Simulation summary

We ran r2SCAN on a-Zr0.6Si0.4O1.22N0.52 in contact with GaN (remark: a learned potential made the glass) and found that its gate insulator density ρ_ins is 4.147 g cm⁻³ and its insulator ε∞ is 4.102.